Calculated properties

wurtzite ZnS in P63mc, electrons
functional: PBEsol on HSE06 bands
μ_drift (∥ a, 300 K): 460 cm2/V·s
drift mobility along the c axis at 300 K: 480 cm2/V·s

2H-silicon, mobile holes (h⁺)
functional: PBEsol on HSE06 bands + SOC
μ_drift (∥ a, 300 K): 1500 cm2/V·s
drift mobility along the c axis at 300 K: 990 cm2/V·s